First-principles data

formula	symmetry	case	functional	calculated band gap Eg [eV]
BeMgSi2As4	I-42m, #121	same cell size and shape as BeMgGe2As4	HSE	0.9
V4GaPb	P4/mmm, #123	-	DFT-LDA	0.0
LuSbO4	P21/c, #14	-	HSE	4.4
Li4PbCrO6	C2	-	HSE	2.7
Al6As5Sb	P-4m2, #115	-	r²SCANh	1.9
Au3P	Pmmn, #59	-	HSE	0.0
NiTc2O8	P-3m1, #164	-	HSE	4.2
Pb6HgCl12	R-3, #148	-	r²SCAN+rVV10	2.7
Rh3InSnS2	R-3m, #166	-	HSE	0.0
BaCa3Pd	P63/mmc	(10-10) surface, 21.1 Å film	HSE	0.0
Sr2LaGaSe5	Cmc21, #36	-	r²SCAN+rVV10	1.4
CsLiUCl5	C2/c, #15	-	HSE	3.1